DFT results

lithium lutetium molybdenum oxide LiLuMo<sub>2</sub>O<sub>8</sub> (space group I-4); r²SCAN; unit-cell volume (Z = 2) 284.2 Å³; volume per atom 11.84 Å³
Mg2Sc2O5 (space group P2/m); r²SCAN; unit-cell volume 815.8 Å³; number of formula units Z 8